Computed values

Calculations on RhRb7O6 (Ibam) with DFT-r2SCAN yield an average volume of rubidium atoms by Bader partitioning of 27.3 Å³, an average volume of rhodium atoms by Bader partitioning of 18.3 Å³ and an average volume of oxygen atoms by Bader partitioning of 18.8 Å³.

With DFT-r2SCAN, we obtain for Y5P4Te (Immm) an average volume of yttrium atoms by Bader partitioning of 15.4 Å³, an average volume of phosphorus atoms by Bader partitioning of 31.8 Å³ and an average volume of tellurium atoms by Bader partitioning of 37.0 Å³.

Calculations on rocksalt RbH with r2SCAN+rVV10 yield an average volume of rubidium atoms by Bader partitioning of 31.8 Å³ and an average volume of hydrogen atoms by Bader partitioning of 20.8 Å³.

With r2SCAN+U, we obtain for U2ClF6 (C2/m) an average volume of uranium atoms by Bader partitioning of 17.2 Å³, an average volume of chlorine atoms by Bader partitioning of 29.1 Å³ and an average volume of fluorine atoms by Bader partitioning of 13.4 Å³.